DFT results

L12 TiIr3, at 5 GPa; r2SCAN; lowest ω_opt(Γ) (< 0 if imaginary) 134.7 cm⁻¹
Ga3OBr5 (P-1, no. 2), (101)-oriented surface; r2SCAN+rVV10; surface energy per unit area 0.14 J/m^2